Simulation summary

[DFT (r2SCAN)] Ga7P3As2Sb2 [R3m]: lowest optical phonon at the zone centre (negative if imaginary) = 34.13 cm⁻¹
[DFT (PBEsol)] wurtz-kesterite copper zinc silicon sulfide, (001)-plane biaxial strain: +1.5%, cell clamped out of plane: lowest optical phonon at the zone centre (negative if imaginary) = 70.13 cm⁻¹, mean electronic relative permittivity = 7.778, long-wavelength refractive index (mean over directions) = 2.789